Calculated properties

Formula  Space group  Method  Result
MgAg<sub>6</sub>Au  P4/mmm, #123  r2SCAN  unscreened plasma energy of free electrons 7.56 eV; least unscreened plasma energy over polarisations 7.16 eV; plasmonic quality −ε1/ε2 at 633 nm 5.9; sunlight absorbed by an opaque piece 13 %; daylight through a 10 nm film 54 %; width of hyperbolic range 0.00 eV
YbMn<sub>2</sub>Si<sub>2</sub>  I4/mmm, #139  r2SCAN  unscreened plasma energy of free electrons 1.94 eV; lowest plasmon 16.46 eV; sunlight absorbed by an opaque piece 52 %; daylight through a 10 nm film 20 %; width of hyperbolic range 0.00 eV; mean interband ε2 from 800 to 2500 nm 20
YCoRu<sub>2</sub>C  P4/mmm, #123  r2SCAN  unscreened plasma energy of free electrons 3.36 eV; least unscreened plasma energy over polarisations 3.29 eV; lowest plasmon 12.76 eV; sunlight absorbed by an opaque piece 48 %; daylight through a 10 nm film 21 %; width of hyperbolic range 0.00 eV
Zr<sub>2</sub>Te<sub>3</sub>  R-3, #148  r2SCAN+rVV10  unscreened plasma energy of free electrons 2.52 eV; least unscreened plasma energy over polarisations 0.80 eV; lowest plasmon 17.32 eV; sunlight absorbed by an opaque piece 58 %; daylight through a 10 nm film 45 %; width of hyperbolic range 0.06 eV
NbVCAs  P-3m1, #164  r2SCAN  unscreened plasma energy of free electrons 4.35 eV; least unscreened plasma energy over polarisations 4.11 eV; lowest plasmon 21.14 eV; plasmonic quality −ε1/ε2 at 633 nm 0.08; sunlight absorbed by an opaque piece 43 %; daylight through a 10 nm film 24 %
Ca2RhZn3Ge4  P-4m2  r2SCAN  unscreened plasma energy of free electrons 5.08 eV; least unscreened plasma energy over polarisations 3.75 eV; lowest plasmon 14.57 eV; plasmonic quality −ε1/ε2 at 633 nm 0.17; sunlight absorbed by an opaque piece 36 %; daylight through a 10 nm film 32 %
Ca<sub>2</sub>MgIn<sub>6</sub>  P-3m1, #164  r2SCAN  unscreened plasma energy of free electrons 4.98 eV; least unscreened plasma energy over polarisations 3.69 eV; lowest plasmon 11.16 eV; plasmonic quality −ε1/ε2 at 633 nm 0.51; sunlight absorbed by an opaque piece 28 %; daylight through a 10 nm film 20 %
ScAg<sub>2</sub>Bi  P4/mmm, #123  r2SCAN  unscreened plasma energy of free electrons 4.09 eV; least unscreened plasma energy over polarisations 3.06 eV; lowest plasmon 11.85 eV; plasmonic quality −ε1/ε2 at 633 nm 0.14; sunlight absorbed by an opaque piece 43 %; daylight through a 10 nm film 25 %